Simulation summary

With GGA-PBEsol, we obtain for VF3 (Pm-3m) a frequency of the lowest Γ-point optical mode (negative values denote imaginary frequencies) of 181.4 1/cm.